First-principles data

the TiO2-terminated SrTiO<sub>3</sub>(001) (cubic perovskite structure)–Ir(001) interface was studied in r²SCAN+rVV10 (remark: this method failed a lab check: a work of adhesion's change between two substrates), where its interfacial cleavage energy equals 1.96 J/m2, its min(W<sub>sep</sub>, 2γ_metal) equals 1.96 J/m2 and its equilibrium contact angle equals 117 °.